DFT results

Crystal; Space group; Functional; Remark; Result
Li3Mg5PbBi3; R3m; r²SCAN; -; "density 5.15 g/cm³; energy above competing phases 22 meV/atom; cohesive energy 2.34 eV/atom"
Mn8SeTe7; P3m1; r²SCAN; not the ground state; "density 4.639 g/cm³; mean distance to the nearest neighbour 2.720 Å; lattice constant a 4.472 Å; lattice constant c 29.18 Å; mean distance from the Mn site to its 4 nearest neighbours 2.739 Å"
monoclinic brownmillerite Ca₂Co₂O₅; P2/c, monoclinic; r2SCAN+U; -; density 4.23 g/cm³
Ca₁₆Hf₁₅TeO₄₈; P1̄, triclinic; GGA-PBEsol; -; "density 6.93 g/cm³; energy above competing phases 15 meV/atom"
SrGeSSe; P4/mmm; r²SCAN; -; "density 4.374 g/cm³; mean distance to the nearest neighbour 2.903 Å; lattice constant a 4.212 Å; lattice constant c 5.806 Å; mean distance from the Ge site to its 6 nearest neighbours 2.953 Å"
zinc thorium nitride (ZnThN₂); Pmmn, orthorhombic; HSE; -; "density 8.725 g/cm³; mean distance to the nearest neighbour 2.230 Å; lattice constant a 3.679 Å; lattice constant b 4.196 Å; lattice constant c 8.023 Å; mean distance from Zn to its 4 nearest neighbours 2.186 Å"
HfTiTe3; P21/m; r²SCAN; -; "density 7.523 g/cm³; mean distance to the nearest neighbour 2.802 Å; lattice constant a 7.161 Å; lattice constant b 3.953 Å; lattice constant c 9.828 Å; β of the conventional cell 104.8 °"
amorphous Ni82La12P6; -; r²SCAN; a learned potential made the glass; density 8.21 g/cm³